YBr2Cl (P1)
functional: DFT (LDA)
remark: doubtful
electron effective mass m*: 1.73 m_0

Li2MoOF5 (Cm)
functional: vdW-DF2
remark: doubtful
electron effective mass m*: 7.78 m_0

Ba2Ir3O8 (C2/m)
functional: DFT (r2SCAN)
electron effective mass m*: 5.30 m_0

Ga4Se5S (Cm)
functional: r²SCAN+D4
electron effective mass m*: 0.27 m_0

cubic strontium fluoride (Fm-3m)
functional: DFT (r2SCAN)
electron effective mass m*: 0.53 m_0

massicot (lead monoxide), at 1 GPa
functional: DFT (LDA)
electron effective mass m*: 0.30 m_0

LiCaBN2 (I-4m2)
functional: DFT (LDA)
electron effective mass m*: 0.53 m_0

KNa2TlBrCl3 (Pm)
functional: TASK
electron effective mass m*: 0.87 m_0

Ag3GeF9 (C2/c)
functional: DFT (r2SCAN)
electron effective mass m*: 7.40 m_0

KCeTe2 (R-3m)
functional: r²SCAN+rVV10
electron effective mass m*: 17.00 m_0

GaAl3Sb2As2 (Pmm2)
functional: r²SCAN+D4
electron effective mass m*: 0.14 m_0

Tl2MnGeTe4 (I-42m)
functional: r²SCAN+rVV10
electron effective mass m*: 0.36 m_0

KCrVBr6 (P-31c)
functional: r²SCAN+U+rVV10
electron effective mass m*: 14.00 m_0

KTl2PrI6 (R3)
functional: r²SCAN+rVV10
electron effective mass m*: 3.20 m_0

Al4SnSb2Te (I-42m)
functional: LMBJ
remark: doubtful
electron effective mass m*: 0.20 m_0

C28H22O2S4 (P21/c), at 1 GPa
functional: r²SCAN+D3(BJ)
remark: doubtful: two programs disagree under rVV10
electron effective mass m*: 2.29 m_0

LaAlWO6 (P312)
functional: r²SCAN+D3(BJ)
electron effective mass m*: 1.27 m_0

Y2MoO6 (Ccce)
functional: DFT-PBEsol
remark: doubtful
electron effective mass m*: 2.45 m_0

PdHfSe2 (P21/c)
functional: r²SCAN+rVV10
electron effective mass m*: 1.10 m_0

Cs2Be2Br5Cl (Cm)
functional: DFT-PBEsol
electron effective mass m*: 0.34 m_0

Al3GaPAs2Sb (P1)
functional: mTASK
electron effective mass m*: 0.31 m_0

Cd2Zn3Se5 (I-4m2), +3.6% biaxial strain in the (001) plane, other dimensions held
functional: hybrid DFT (HSE06)
electron effective mass m*: 0.11 m_0

Mg2Ni2Ta2O9 (P-3c1)
functional: r²SCAN+U
electron effective mass m*: 7.70 m_0

Rb4YNp3S8 (R-3m)
functional: r²SCAN+rVV10
electron effective mass m*: 0.48 m_0